Computed values

Crystal	Space group	Theory	Result
trigonal Cu<sub>2</sub>Ga<sub>2</sub>MgSc	P-3m1, No. 164	PET-OMAD-S (machine-learned potential)	cell volume (6 atoms) 94.14 Å³
Ta3Si	P42/n	PBEsol	cell volume (32 atoms) 529.0 Å³
tetragonal La<sub>4</sub>Sb<sub>5</sub>Th	I4/m, No. 87	PBEsol	cell volume V 660.0 Å³; number of formula units Z 2
orthorhombic FeRe	Pmma, No. 51	PBEsol	unit cell volume (4 atoms) 48.75 Å³
LiGaS2	Pna21	r2SCAN	cell volume V 321.3 Å³; number of formula units Z 4
tetragonal AgCdCsTe<sub>2</sub>	I-4m2, No. 119	r2SCAN	volume of the conventional unit cell 344.1 Å³; number of formula units Z 2
hexagonal Ni<sub>3</sub>Pr<sub>7</sub>	P6<sub>3</sub>mc, No. 186	r2SCAN	cell volume V 554.6 Å³; number of atoms in the cell 20
orthorhombic BiLiS<sub>2</sub>	Cmme, No. 67	r²SCAN+rVV10	unit cell volume (Z = 16) 1364 Å³
monoclinic GaI<sub>6</sub>In<sub>2</sub>Tl<sub>3</sub>	C2/m, No. 12	r²SCAN+rVV10	volume of the unit cell (24 atoms) 967.4 Å³; volume per atom 40.31 Å³
zinc-blende beryllium sulfide	F-43m, No. 216	AM05	cell volume (8 atoms) 114.0 Å³; volume per atom 14.25 Å³
tetragonal hafnium monosulfide (HfS)	I4<sub>1</sub>md, No. 109	MACE-MPA-0 (machine-learned potential)	cell volume V 138.4 Å³; number of formula units Z 4
Ba2LaPt	P4/nmm	r2SCAN	unit cell volume (Z = 2) 368.0 Å³; volume per atom 46.00 Å³
B2 LiMg	Pm-3m, No. 221	PBEsol	volume of the unit cell (2 atoms) 39.83 Å³
TaNbN2	Cm	PET-OMat-S (machine-learned potential)	unit cell volume 264.8 Å³; number of formula units Z 6
monoclinic Bi<sub>2</sub>Ge<sub>2</sub>Te<sub>5</sub>	Cm, No. 8	LDA	cell volume V 552.9 Å³; number of formula units Z 2; volume per atom 30.72 Å³
orthorhombic Al<sub>7</sub>As<sub>6</sub>P	Imm2, No. 44	PBE	unit cell volume (Z = 2) 649.1 Å³
rhombohedral K<sub>3</sub>S<sub>8</sub>Sc<sub>3</sub>Zr	R-3m, No. 166	r2SCAN	cell volume (hexagonal axes) 1095 Å³; number of atoms in the cell 45
clinopyroxene magnesium metagermanate	C2/c, No. 15	r2SCAN	volume of the unit cell (40 atoms) 434.8 Å³
Rb2NaMoF6	Fm-3m	r²SCAN+U	volume of the conventional unit cell (40 atoms) 639.6 Å³; volume per atom 15.99 Å³
cubic Mg2AuCu	Fm-3m, cubic	r²SCAN+SOC	unit cell volume (16 atoms) 259.9 Å³; volume per atom 16.24 Å³
cubic ordered LiMg<sub>0.75</sub>Hg<sub>0.25</sub>As	P-43m, No. 215	r2SCAN	cell volume (12 atoms) 238.1 Å³; volume per atom 19.84 Å³
rhombohedral AlB<sub>3</sub>P<sub>4</sub>	R3m, No. 160	r2SCAN	unit cell volume (hexagonal axes) 327.6 Å³; number of formula units Z 3; volume per atom 13.65 Å³
orthorhombic Ba<sub>3</sub>PtZn<sub>2</sub>	Pnma, No. 62	r2SCAN	conventional cell volume 813.1 Å³; number of atoms in the cell 24
monoclinic beryllium diphosphide (BeP<sub>2</sub>)	C2/c, No. 15	r2SCAN	unit cell volume (Z = 16) 758.9 Å³